Within PBEsol+DMFT, TaVS5 (P-1) is found to have an electronic heat capacity coefficient γ of 12.628 mJ/(mol K²).
Within PBEsol+DMFT, Sc2FeAuC (P4/mmm) (at 4 GPa) is found to have an electronic heat capacity coefficient γ of 10.595 mJ/(mol K²).
TaNiAl$_{2}$(110) (P4/mmm) (t$_{film}$ = 4.0 Å) was studied in PBEsol+DMFT, where its electronic heat capacity coefficient γ equals 3.068 mJ/(mol K²).
Fe$_{2}$Ga$_{3}$(0001) (P-3m1) (t$_{film}$ = 4.9 Å) was studied in PBEsol+DMFT, where its electronic heat capacity coefficient γ equals 132.70 mJ/(mol K²).
Within PBEsol+DMFT, Zr$_{2}$PdSb$_{3}$ (P-4m2) is found to have an electronic heat capacity coefficient γ of 7.458 mJ/(mol K²).
MgRh$_{2}$Al (Fm-3m) was studied in PBEsol+DMFT, where its electronic heat capacity coefficient γ equals 2.904 mJ/(mol K²).
VMo2Se2Te4 (P3m1) (on the lattice of HfMo2Se2Te4) was studied in PBEsol+DMFT, where its electronic heat capacity coefficient γ equals 28.737 mJ/(mol K²).
Within PBEsol+DMFT, CoNiIn$_{6}$ (P4/mmm) is found to have an electronic heat capacity coefficient γ of 15.616 mJ/(mol K²).
Y$_{3}$TiSn$_{2}$N$_{2}$ (P3m1) was studied in PBEsol+DMFT, where its electronic heat capacity coefficient γ equals 9.968 mJ/(mol K²).
Within PBEsol+DMFT, Co$_{4}$PdNi(110) (Amm2) (t$_{film}$ = 4.3 Å) is found to have an electronic heat capacity coefficient γ of 180.90 mJ/(mol K²).
Within PBEsol+DMFT, Mo$_{3}$Co$_{4}$Sn$_{2}$ (P-3m1) is found to have an electronic heat capacity coefficient γ of 104.13 mJ/(mol K²).
NiCoSe3 (Cmc21) was studied in PBEsol+DMFT, where its electronic heat capacity coefficient γ equals 9.105 mJ/(mol K²).
Within PBEsol+DMFT, PtNi$_{3}$Ge$_{2}$ (P4mm) is found to have an electronic heat capacity coefficient γ of 3.402 mJ/(mol K²).
Within PBEsol+DMFT, V$_{3}$Fe$_{4}$Ga (Pmmm) is found to have an electronic heat capacity coefficient γ of 50.328 mJ/(mol K²).
Within PBEsol+DMFT, MnFePdNi (P3m1) is found to have an electronic heat capacity coefficient γ of 23.508 mJ/(mol K²).
Within PBEsol+DMFT, MgPtPd$_{2}$ (P4/mmm) is found to have an electronic heat capacity coefficient γ of 7.304 mJ/(mol K²).
HfMoS3Te (P3m1) (at 2 GPa) was studied in PBEsol+DMFT, where its electronic heat capacity coefficient γ equals 7.698 mJ/(mol K²).
Within PBEsol+DMFT, BaCa3Co2Na2N2 (Fmmm) is found to have an electronic heat capacity coefficient γ of 17.43 mJ/(mol K²).
Within PBEsol+DMFT, Ti3Au (P4/mmm) (+2% biaxial strain in the (001) plane) is found to have an electronic heat capacity coefficient γ of 12.804 mJ/(mol K²).
Fe$_{2}$CoPd (I4/mmm) (at the lattice parameters of Fe$_{2}$CoNi) was studied in PBEsol+DMFT, where its electronic heat capacity coefficient γ equals 65.12 mJ/(mol K²).
Within PBEsol+DMFT, SmTiGe(100) (I4/mmm) (t$_{film}$ = 4.0 Å) is found to have an electronic heat capacity coefficient γ of 17.949 mJ/(mol K²).
Zr$_{3}$NbTi$_{2}$Ge$_{4}$ (Amm2) (+1.6% (100) biaxial strain, out-of-plane dimension fixed) was studied in PBEsol+DMFT, where its electronic heat capacity coefficient γ equals 23.07 mJ/(mol K²).
Within PBEsol+DMFT, Y$_{6}$Co$_{4}$NiPd (I4/mmm) is found to have an electronic heat capacity coefficient γ of 54.89 mJ/(mol K²).
VWB2 (Amm2) (at 10 GPa) was studied in PBEsol+DMFT, where its electronic heat capacity coefficient γ equals 4.856 mJ/(mol K²).
Within PBEsol+DMFT, Ni$_{2}$Cu$_{3}$Ag$_{3}$Al$_{2}$ (Pm) is found to have an electronic heat capacity coefficient γ of 24.65 mJ/(mol K²).
MoZrSeTe$_{3}$ (P3m1) was studied in PBEsol+DMFT, where its electronic heat capacity coefficient γ equals 2.526 mJ/(mol K²).
Within PBEsol+DMFT, γ′-Ni$_{3}$Al(311) (Pm-3m) (t$_{film}$ = 4.2 Å) is found to have an electronic heat capacity coefficient γ of 28.688 mJ/(mol K²).
PdCu$_{4}$In (F-43m) was studied in PBEsol+DMFT, where its electronic heat capacity coefficient γ equals 4.560 mJ/(mol K²).
Mo$_{2}$CrRuN$_{4}$(10-10) (P-3m1) (t$_{film}$ = 4.9 Å) was studied in PBEsol+DMFT, where its electronic heat capacity coefficient γ equals 16.400 mJ/(mol K²).
Within PBEsol+DMFT, Rh3Te4 (R-3m) is found to have an electronic heat capacity coefficient γ of 14.714 mJ/(mol K²).
Ni$_{2}$Cu$_{4}$Sn$_{7}$Sb (Pm) was studied in PBEsol+DMFT, where its electronic heat capacity coefficient γ equals 13.09 mJ/(mol K²).
Ni$_{3}$In$_{2}$Sn (P6/mmm) was studied in PBEsol+DMFT, where its electronic heat capacity coefficient γ equals 11.268 mJ/(mol K²).